Computed values

MACE-MPA-0+D3(BJ) (machine-learned potential) predicts that In2Sb4Te9 [Cm] has a volume of the conventional unit cell of 930.8 Å³ and a number of formula units Z of 2.
AM05 predicts that BaSrTi2O6 [P4/mmm] has a volume of the conventional unit cell (10 atoms) of 122.6 Å³.
PET-OMAD-S (machine-learned potential) gives CdHgSSe [Cm] a volume of the conventional unit cell of 640.5 Å³, a number of formula units Z of 6 and a volume per atom of 26.69 Å³.
PBE predicts that MnGaGe [P4/nmm] has a volume of the conventional unit cell of 91.50 Å³ and a number of atoms in the cell of 6.
PBEsol gives MgHg5Se4Te2 [P31m] a volume of the conventional unit cell (12 atoms) of 362.9 Å³ and a volume per atom of 30.25 Å³.
PBE gives Mg3Zn5O8 [Pm] a volume of the conventional unit cell of 205.9 Å³ and a number of formula units Z of 1.
r2SCAN+rVV10 predicts that RbAuPb3 [I4mm] has a volume of the conventional unit cell of 317.4 Å³ and a number of formula units Z of 2.
SevenNet-0+D3(BJ) (machine-learned potential) gives Ba2AlGa3O8 [P3] a volume of the conventional unit cell (14 atoms) of 223.0 Å³.
r2SCAN0 predicts that PtCu3 [Pm-3m] has a volume of the conventional unit cell (4 atoms) of 50.08 Å³.
PET-OMat-S+D3(BJ) (machine-learned potential) predicts that ordered Ge1.5Si1.5N4 [R3] has a volume of the conventional unit cell (hexagonal axes, 42 atoms) of 440.3 Å³.
PET-OMat-S (machine-learned potential) gives B2 RuNb [Pm-3m] a volume of the conventional unit cell of 32.12 Å³ and a number of atoms in the cell of 2.
r2SCAN+U predicts that Cs2CeGaI6 [Fm-3m] has a volume of the conventional unit cell of 1994 Å³ and a number of atoms in the cell of 40.